With HSE06+D3, we obtain for NaHgCl3 in No. 62 a magnetic moment of 0.00 μB per formula unit.
Calculations on cubic K3Sb in No. 225 with r2SCAN+rVV10 yield a magnetic moment of 0.00 μB per formula unit.
Calculations on Rb2Ba2Bi4O11 in No. 25 with r²SCAN yield a magnetic moment of 0.00 μB per formula unit.
With r²SCAN, we obtain for Ca6Al4Sb7As in No. 6 a magnetic moment of 0.00 μB per formula unit.
With r²SCAN, we obtain for NbV3Se8 in No. 12 (remark: another spin order may be lower) a magnetic moment of 4.18 μB per formula unit.
Calculations on Rb3U4O12 in No. 166 with r2SCAN+U yield a magnetic moment of 0.00 μB per formula unit.
Calculations on Ir3PtNi2 in No. 156 with HSE06 (remark: another spin order may be lower) yield a magnetic moment of 2.76 μB per formula unit.
With MGGAC, we obtain for MoCo in Pm-3m (remark: not the ground state) a magnetic moment of 2.44 μB per formula unit.
With r²SCAN, we obtain for Lu6Rh8O21 in No. 15 (remark: the magnetic order is undecided) a magnetic moment of 0.88 μB per formula unit.
Calculations on BaAl2F8 in No. 121 with r²SCAN yield a magnetic moment of 0.00 μB per formula unit.
Calculations on Mg3Au2In3 in No. 123 with PBE yield a magnetic moment of 0.00 μB per formula unit.
Calculations on BiICl2 in No. 5 with vdW-DF3-opt2 yield a magnetic moment of 0.00 μB per formula unit.